First-principles data

| Formula | Space group | Functional | Remark | Result |
|---|---|---|---|---|
| CaMgW2O8 | C2/m | HSE06 hybrid DFT | - | magnetic moment per formula unit 0.00 μB |
| Zr₁₂Nb₃Ni₁₅In₁₀Bi₅ | C2, #5 | revTPSS | - | total spin moment per formula unit 0.00 μB |
| NaAgMnH6 | F-43m | rSCAN | another spin order may be lower | net moment 3.00 μB/formula unit |
| Sc2Zr3Hg4B8 | R-3m | r2SCAN meta-GGA | - | total spin moment per formula unit 0.00 μB |